Calculated properties

RbH2I3O9 (space group P1, triclinic), (0 0 1) facet, terminated by O (out of HO2) over H, from the bulk band edges | HSE06 hybrid DFT | surface ionization energy: 8.0 eV
Zn4OS3 (space group P-43m, cubic) | r2SCAN meta-GGA | EFG asymmetry parameter η at the S site: 0.00 | magnitude of the S quadrupole coupling constant: 9.09 MHz | highest S NQR frequency: 4.55 MHz
SrCdIn2Cl6 (space group P4mm, tetragonal) | HSE06 hybrid DFT | theoretical minimum direct energy gap: 4.55 eV | theoretical band gap in the presence of spin-orbit coupling: 4.10 eV
BaAl4O7 (space group Pmn2_1, orthorhombic) | r2SCAN shifted to the HSE06 gap | n_a(589 nm): 1.65 | n_b(589 nm): 1.66 | n_c(589 nm): 1.66